{"compound": "Ga₂Al₃P₅", "space_group": "I4̄m2", "method": "r2SCAN", "wavenumber of the lowest-lying optical phonon at the Brillouin zone centre (negative if imaginary) [1/cm]": 93.82}
{"compound": "La2O2Se", "space_group": "P-3m1", "system": "interstitial Se", "method": "r2SCAN with HSE06 band edges", "transition level ε(−/0) measured from the VBM [eV]": 1.37, "transition level ε(−/0) measured down from the CBM [eV]": 2.02, "transition level ε(2−/−) measured from the VBM [eV]": 1.37, "transition level ε(2−/−) measured down from the CBM [eV]": 2.01}
{"compound": "Cd₂SnO₄", "space_group": "Pbam", "method": "r2SCAN", "C44 [GPa]": 59.3, "C55 [GPa]": 26.5, "C66 [GPa]": 65.2}
{"compound": "delafossite AgAlO2", "space_group": "R-3m", "system": "at 3 GPa", "method": "PBEsol", "wavenumber of the lowest-lying optical phonon at the Brillouin zone centre (negative if imaginary) [1/cm]": 98.13, "average lattice thermal conductivity at 300 K [W m⁻¹ K⁻¹]": 50.91, "κL perpendicular to c at 300 K [W m⁻¹ K⁻¹]": 54.87, "phonon thermal conductivity along the c-axis at 300 K [W m⁻¹ K⁻¹]": 42.99, "κl,avg (300 K, no isotope scattering) [W m⁻¹ K⁻¹]": 51.56}
{"compound": "Hf2Pd2SiGe3", "space_group": "Amm2", "method": "HSE06", "E_f [eV atom⁻¹]": -0.51}
{"compound": "Bi₁₃O₂₀", "space_group": "I23", "method": "r2SCAN", "Nv at 300 K [per cm³]": 4.5e+20, "splitting between the top valence band and the next same-spin band [eV]": 0.67, "energy distance to the opposite-spin VBM [eV]": 0.68}
{"compound": "Ge₃Si₁₁", "space_group": "R3m", "system": "ε_[11̄00] = +0.8%, uniaxial", "method": "r2SCAN", "remark": "without LO-TO splitting", "top zone-centre optical mode [1/cm]": 502}
{"compound": "sulvanite-type Cu₃TaSe₄", "method": "r2SCAN", "remark": "signs depend on the cell's orientation", "SHG tensor component d14 [pm/V]": -8.69}